DFT results

With PBEsol, we obtain for RbScS<sub>2</sub> (space group R-3m) a formation enthalpy of -1.77 eV atom⁻¹.